DFT results

According to r2SCAN+rVV10, Cr3N in P6322 has an atomic volume of 10 Å3/atom. At the DFT (r2SCAN) level, VWMo6 in P4/mmm shows an atomic volume of 15 Å3/atom.